## orthorhombic LaIrO3 (No. 62)
r²SCAN, harmonic results
upper edge divided by lower edge of the lowest-frequency gap in the r2SCAN phonon spectrum (set to 1 without a gap): 1.07
DFT-r2SCAN zero point energy: 57.5 meV/atom
harmonic vibrational entropy at 298 K from r2SCAN: 114.5 J/(mol K)

## tetragonal ThPtAl6 (No. 123), element: Al
r²SCAN, harmonic results
upper edge divided by lower edge of the lowest-frequency gap in the r2SCAN phonon spectrum (set to 1 without a gap): 1.21
DFT-r2SCAN zero point energy: 42.1 meV/atom
harmonic vibrational entropy at 298 K from r2SCAN: 228.0 J/(mol K)
centroid of the Al-projected phonon DOS calculated with r2SCAN: 272 cm⁻¹
r²SCAN average force constant of aluminum: 129 N/m
1D u_rms(Al) at 0 K (r2SCAN): 0.0518 Å

## hexagonal Hf2SnP (No. 194)
r²SCAN, harmonic results
upper edge divided by lower edge of the lowest-frequency gap in the r2SCAN phonon spectrum (set to 1 without a gap): 1.14
DFT-r2SCAN zero point energy: 32.7 meV/atom
harmonic vibrational entropy at 298 K from r2SCAN: 141.6 J/(mol K)

## cubic MgHf3N4 (No. 221)
r²SCAN, harmonic results
upper edge divided by lower edge of the lowest-frequency gap in the r2SCAN phonon spectrum (set to 1 without a gap): 1.54
DFT-r2SCAN zero point energy: 65.2 meV/atom
harmonic vibrational entropy at 298 K from r2SCAN: 156.0 J/(mol K)

## hexagonal Sc3AlN2 (No. 194)
r²SCAN, harmonic results
upper edge divided by lower edge of the lowest-frequency gap in the r2SCAN phonon spectrum (set to 1 without a gap): 1.06
DFT-r2SCAN zero point energy: 60.1 meV/atom
harmonic vibrational entropy at 298 K from r2SCAN: 114.6 J/(mol K)

## monoclinic Ag2HgGeTeSe3 (No. 8)
r²SCAN+rVV10, harmonic results
upper edge divided by lower edge of the lowest-frequency gap in the r2SCAN phonon spectrum (set to 1 without a gap): 1.1
DFT-r2SCAN zero point energy: 21.7 meV/atom
harmonic vibrational entropy at 298 K from r2SCAN: 379.2 J/(mol K)

## In2CrTe4 (P-3m1)
r²SCAN+rVV10, harmonic results
upper edge divided by lower edge of the lowest-frequency gap in the r2SCAN phonon spectrum (set to 1 without a gap): 1.07
DFT-r2SCAN zero point energy: 20.2 meV/atom
harmonic vibrational entropy at 298 K from r2SCAN: 322.0 J/(mol K)

## orthorhombic KYGeS3 (No. 62)
r²SCAN+rVV10, harmonic results
upper edge divided by lower edge of the lowest-frequency gap in the r2SCAN phonon spectrum (set to 1 without a gap): 1
DFT-r2SCAN zero point energy: 32.7 meV/atom
harmonic vibrational entropy at 298 K from r2SCAN: 198.6 J/(mol K)

## orthorhombic Y2PtSe5 (No. 55)
r²SCAN+rVV10, harmonic results
upper edge divided by lower edge of the lowest-frequency gap in the r2SCAN phonon spectrum (set to 1 without a gap): 1
DFT-r2SCAN zero point energy: 26.8 meV/atom
harmonic vibrational entropy at 298 K from r2SCAN: 292.0 J/(mol K)

## Ga5P3Se3 (Pmc21)
r²SCAN+rVV10, harmonic results
upper edge divided by lower edge of the lowest-frequency gap in the r2SCAN phonon spectrum (set to 1 without a gap): 1.03
DFT-r2SCAN zero point energy: 39.1 meV/atom
harmonic vibrational entropy at 298 K from r2SCAN: 332 J/(mol K)

## cubic La3Bi2Ga3O12 (No. 230)
r²SCAN, harmonic results
upper edge divided by lower edge of the lowest-frequency gap in the r2SCAN phonon spectrum (set to 1 without a gap): 1.03
DFT-r2SCAN zero point energy: 54.1 meV/atom
harmonic vibrational entropy at 298 K from r2SCAN: 484 J/(mol K)

## cubic Lu6Os6Ga16Si (No. 225)
r²SCAN, harmonic results
upper edge divided by lower edge of the lowest-frequency gap in the r2SCAN phonon spectrum (set to 1 without a gap): 1.05
DFT-r2SCAN zero point energy: 27.6 meV/atom
harmonic vibrational entropy at 298 K from r2SCAN: 1064 J/(mol K)

## tetragonal MgZnS2 (No. 115)
r²SCAN, harmonic results
upper edge divided by lower edge of the lowest-frequency gap in the r2SCAN phonon spectrum (set to 1 without a gap): 1.06
DFT-r2SCAN zero point energy: 43.0 meV/atom
harmonic vibrational entropy at 298 K from r2SCAN: 109.2 J/(mol K)

## scheelite-type ScVO4 (I41/a)
r²SCAN, harmonic results
upper edge divided by lower edge of the lowest-frequency gap in the r2SCAN phonon spectrum (set to 1 without a gap): 1.3
DFT-r2SCAN zero point energy: 74.8 meV/atom
harmonic vibrational entropy at 298 K from r2SCAN: 100.8 J/(mol K)

## tetragonal MnPd8 (No. 139)
r²SCAN, harmonic results
upper edge divided by lower edge of the lowest-frequency gap in the r2SCAN phonon spectrum (set to 1 without a gap): 1
DFT-r2SCAN zero point energy: 27.3 meV/atom
harmonic vibrational entropy at 298 K from r2SCAN: 318.6 J/(mol K)

## triclinic Bi6Hf9Te16 (No. 2), element: Bi
r²SCAN+rVV10, harmonic results
upper edge divided by lower edge of the lowest-frequency gap in the r2SCAN phonon spectrum (set to 1 without a gap): 1
DFT-r2SCAN zero point energy: 19.4 meV/atom
harmonic vibrational entropy at 298 K from r2SCAN: 1417 J/(mol K)
centroid of the Bi-projected phonon DOS calculated with r2SCAN: 70 cm⁻¹
r²SCAN average force constant of bismuth: 78 N/m